| crystal | functional | remark | refractive index at 1550 nm |
|---|---|---|---|
| non-crystalline GeAsS (atomic ratio Ge:As:S = 29:34:37) | r2SCAN with HSE06's shift | a learned potential made the glass | 2.913 |
| amorphous In14Ge11Te75 | r2SCAN with HSE06's shift | a learned potential made the glass | 4.513 |
| non-crystalline SiTe (atomic ratio Si:Te = 39:61) | r2SCAN with HSE06's shift | a learned potential made the glass | 3.020 |
| non-crystalline GeSbTeS (atomic ratio Ge:Sb:Te:S = 5:13:76:6) | r2SCAN with HSE06's shift | a learned potential made the glass | 4.978 |